Calculated properties

When Ag₂IBr (P4/nmm, no. 129) is calculated with PBE, the volume of the conventional unit cell is 217.3 Å³, the number of formula units Z is 2 and the volume per atom is 27.16 Å³.
When Pb₄CGe₃ (Amm2, no. 38) is calculated with PBEsol, the volume of the conventional unit cell (16 atoms) is 445.8 Å³.
When Fe₃Ni₃Au₂ (P2/m, no. 10) is calculated with PET-OMat-S (machine-learned potential), the volume of the conventional unit cell (Z = 1) is 104.9 Å³.
When MoAlB4 (P6/mmm) is calculated with HSE06, the volume of the conventional unit cell is 51.21 Å³, the number of formula units Z is 1 and the volume per atom is 8.535 Å³.
When In₂V₃Cl₈ (C2/m, no. 12) is calculated with r²SCAN+rVV10, the volume of the conventional unit cell (26 atoms) is 636.7 Å³.
When iron (Fm-3m, no. 225) is calculated with PBEsol (remark: doubtful), the volume of the conventional unit cell is 39.40 Å³ and the number of atoms in the cell is 4.
We ran r2SCAN on tantalum oxytribromide (P2₁/m, no. 11) and found that its volume of the conventional unit cell is 305.6 Å³ and its number of formula units Z is 2.
We ran LDA on cobalt aluminide (P4/mmm, no. 123) and found that its volume of the conventional unit cell (2 atoms) is 21.92 Å³.
We ran r²SCAN+rVV10 on NbVW2 (Cmmm) and found that its volume of the conventional unit cell (8 atoms) is 124.7 Å³.
We ran non-SCC DFTB (tight binding) on silica (C2/c, no. 15) and found that its volume of the conventional unit cell is 333.6 Å³ and its number of atoms in the cell is 24.
We ran PET-OMAD-S (machine-learned potential) on SrZrPt2Zn2 (P-3m1) and found that its volume of the conventional unit cell (Z = 1) is 120.8 Å³ and its volume per atom is 20.14 Å³.
When LiTlCl₄ (C2/m, no. 12) is calculated with LDA, the volume of the conventional unit cell is 266.8 Å³ and the number of atoms in the cell is 12.
When CuS₂Br (P2₁/c, no. 14) is calculated with r²SCAN+rVV10, the volume of the conventional unit cell (16 atoms) is 370.7 Å³.
We ran PBEsol on WV₂MoO₁₀ (P-4, no. 81) and found that its volume of the conventional unit cell is 187.6 Å³, its number of formula units Z is 1 and its volume per atom is 13.40 Å³.
We ran r2SCAN on NaCa₃Hf₄N₈ (R-3m, no. 166) and found that its volume of the conventional unit cell (hexagonal axes) is 621.1 Å³ and its number of formula units Z is 3.
When Lu₂Y₂C₃ (I2₁3, no. 199) is calculated with r2SCAN, the volume of the conventional unit cell is 466.8 Å³ and the number of atoms in the cell is 28.
When Zn₃O₂ (R-3m, no. 166) is calculated with r2SCAN, the volume of the conventional unit cell (hexagonal axes) is 163.8 Å³, the number of atoms in the cell is 15 and the volume per atom is 10.92 Å³.
When CdPb₄S₂Se₃ (Imm2, no. 44) is calculated with mBEEF, the volume of the conventional unit cell is 724.3 Å³ and the number of atoms in the cell is 20.
We ran r2SCAN on LaGaAl₃ (I4mm, no. 107) and found that its volume of the conventional unit cell is 207.1 Å³ and its number of formula units Z is 2.
We ran PET-OMat-S (machine-learned potential) on galena (PbS) (Fm-3m) and found that its volume of the conventional unit cell is 216.4 Å³ and its number of formula units Z is 4.
When Cd₂Mg₂SeTe₃ (R3m, no. 160) is calculated with r2SCAN, the volume of the conventional unit cell (hexagonal axes) is 783.8 Å³, the number of atoms in the cell is 24 and the volume per atom is 32.66 Å³.
We ran optB88-vdW on wurtzite CdS (P63mc) and found that its volume of the conventional unit cell is 103.4 Å³ and its number of formula units Z is 2.
When YAuTe (F-43m, no. 216) is calculated with r²SCAN+rVV10, the volume of the conventional unit cell is 351.4 Å³ and the number of formula units Z is 4.
We ran PBEsol on TaW2Si6 (C2/m) and found that its volume of the conventional unit cell is 246.7 Å³ and its number of atoms in the cell is 18.
When delafossite CuTaN2 (R-3m) is calculated with PET-OMAD-S (machine-learned potential), the volume of the conventional unit cell (hexagonal axes, Z = 3) is 146.5 Å³.
When AgNi₃Sn₃ (Cm, no. 8) is calculated with PBEsol, the volume of the conventional unit cell is 237.3 Å³ and the number of formula units Z is 2.
We ran r2SCAN on NaH₂P₃O₉ (P-1, no. 2) and found that its volume of the conventional unit cell (30 atoms) is 303.9 Å³.
When ScInO₃ (C2/m, no. 12) is calculated with SevenNet-0 (machine-learned potential), the volume of the conventional unit cell (20 atoms) is 261.3 Å³.
We ran r2SCAN on MoVW₂ (F-43m, no. 216) and found that its volume of the conventional unit cell is 242.5 Å³, its number of formula units Z is 4 and its volume per atom is 15.15 Å³.
We ran HSE06+D3 on Li₂Be₂S₃ (R-3m, no. 166) and found that its volume of the conventional unit cell (hexagonal axes, Z = 3) is 304.7 Å³.
When CdZnNBr (R3m) is calculated with PBE+D3(BJ), the volume of the conventional unit cell (hexagonal axes) is 200.5 Å³ and the number of formula units Z is 3.
When SrCa₂NP (P4/mmm, no. 123) is calculated with WC, the volume of the conventional unit cell (5 atoms) is 110.4 Å³ and the volume per atom is 22.07 Å³.